DFT results

Q: What does r²SCAN give for TiVCSi in R3m, #160?
A: The volume of the conventional unit cell (hexagonal axes) is 146.6 Å³, the number of atoms in the cell is 12 and the volume per atom is 12.22 Å³.

Task: estimate the LDA result for Ca₃In₂O₆ in I4/mmm, #139.
Answer: cell volume (Z = 2) 310.3 Å³